First-principles data

rhombohedral AuPd2Nb (R-3m); DFT (r2SCAN); density of states within about 0.2 eV of the Fermi level: 0.699 states/eV per atom; mean Fermi velocity: 5.507 10⁵ m/s; shear modulus (Hill average): 42.78 GPa; Young's modulus (Hill average): 118.4 GPa; elastic constant C11: 232.6 GPa; elastic constant C12: 158.9 GPa
monoclinic CaSr2Cl6 (C2/m); HSE06+BSE; binding energy of the lowest direct exciton: 0.683 eV; energy of the lowest bright exciton: 5.379 eV; reflectance at 589 nm: 8.325 %; refractive index at 589 nm: 1.811
tetragonal Zr2Mg2Sc (I4/mmm); DFT (r2SCAN); colour CIELAB (L*): 81; colour CIELAB (a*): 1; colour CIELAB (b*): 2; colour CIELAB (C*): 2
Y2Fe3Ir2B4 (Fmmm); DFT (r2SCAN); states at Fermi level with spin-orbit coupling: 0.15 per eV per atom; cohesive energy with spin-orbit coupling: 5.90 eV/atom
trigonal NbTaZr (P3m1); DFT-PBEsol; elastic Debye temperature: 234.2 K
monoclinic K2Sb4O11 (C2/m); hybrid DFT (HSE06); calculated band gap: 3.88 eV
monoclinic Ni3Sb2Te2 (Cm); DFT (r2SCAN); volume: 19.8 Å³ per atom
orthorhombic SnRh5B2 (Immm); DFT (r2SCAN); absorption of a small sphere in water (400 to 700 nm): 15 μm²/μm³; absorption of a small sphere in water (700 to 1350 nm): 4.3 μm²/μm³
tetragonal Au6ScSi2 (P4/mmm); DFT (r2SCAN); plasma frequency: 5.04 eV; rms Fermi velocity: 7.41 ×10⁵ m/s; resistivity times mean free path: 14.9 ×10⁻¹⁶ Ω m²; lowest plasma frequency: 4.99 eV; highest plasma frequency: 5.07 eV; resistivity times mean free path along best axis: 14.8 ×10⁻¹⁶ Ω m²
GdVO3 (Pnma); r2SCAN+U; electrons per atom (filled shells, O 2p): 5.0; band centre from the valence band top (filled shells, O 2p): -4.38 eV
tetragonal FeCs3Cl5 (I4/mcm); r2SCAN+U+rVV10 shifted to the HSE06 gap; refractive index at 589 nm (across c): 1.69; refractive index at 589 nm (along c): 1.68
rhombohedral Hf4InS8 (R-3m); DFT (r2SCAN); density: 5.79 g/cm³; energy above competing phases: 17 meV/atom; cohesive energy: 5.61 eV/atom; states at Fermi level: 0.22 per eV per atom
Sr2YNbO6 (P21/c), at 600 K; DFT (r2SCAN); lattice thermal conductivity within one 100 nm grain (a): 1.6 W/(m K); lattice thermal conductivity within one 100 nm grain (b): 1.5 W/(m K); lattice thermal conductivity within one 100 nm grain (c): 1.6 W/(m K)
(102) tetragonal RhCoHf2Sb2 surface (I-42d), no spin; DFT (r2SCAN); surface ionization energy: 4.12 eV
Th3Sb4 (I-43d); r2SCAN+rVV10; mean phonon frequency: 106 cm-1; Debye temperature of the mean phonon frequency: 202 K; widest phonon gap: 10 cm-1; zero point energy: 19.6 meV/atom; isochoric specific heat at 298 K: 0.144 J/(g K)
monoclinic Cr2Tl4F2I5Cl (C2/m); DFT (r2SCAN); net magnetic moment: 0.57 μB per atom